Formula & Space group & Functional & Remark & Energy relative to the composition-weighted average of CsCl and CsI in their Pm$\bar{3}$m forms [meV/atom] \\
\hline
Cs$_{4}$I$_{3}$Cl & Im$\bar{3}$m & DFT-PBE & doubtful: the cell and its end members may not have kept one structure & 33.08 \\